orthorhombic O8Pb3Si [Immm]
functional: r2SCAN
volume of the conventional unit cell (24 atoms): 296.9 Å³

monoclinic AlLu2Pt2 [C2/m]
functional: HSE06
volume of the conventional unit cell (Z = 2): 199.9 Å³
volume per atom: 19.99 Å³

Tl2GeTeO6 [R3]
functional: r²SCAN+rVV10
volume of the conventional unit cell (hexagonal axes): 490.8 Å³
number of formula units Z: 3

rock-salt titanium nitride
functional: PET-MAD-S 1.6 (machine-learned potential)
volume of the conventional unit cell: 76.30 Å³
number of atoms in the cell: 8

trigonal TaTiW [P3m1]
functional: PET-OMat-S (machine-learned potential)
volume of the conventional unit cell (3 atoms): 52.24 Å³

orthorhombic I [Cmce]
functional: r2SCAN
volume of the conventional unit cell: 353.4 Å³
number of atoms in the cell: 8

orthorhombic NiO2Zn [Pmmm]
functional: PET-OMat-S (machine-learned potential)
volume of the conventional unit cell: 39.31 Å³
number of formula units Z: 1

tetragonal MgO4OsSr [I4mm]
functional: r2SCAN
volume of the conventional unit cell: 177.6 Å³
number of formula units Z: 2